Calculated properties

DFT (PBEsol) predicts that AlPb2Mn5 [I4/mmm, #139] has a density of states within about 0.2 eV of the Fermi energy of 0.933 states/eV per atom, a spin polarization ratio near the Fermi energy of -26.05 %, an elastic constant C11 of 168.2 GPa, an elastic constant C12 of 53.02 GPa, an elastic constant C13 of 67.19 GPa and an elastic constant C33 of 56.52 GPa. MACE-MPA-0 (machine-learned potential) predicts that Zr2HfGeO8 [Cmmm, #65] has a heat of formation of -3.1 eV per atom.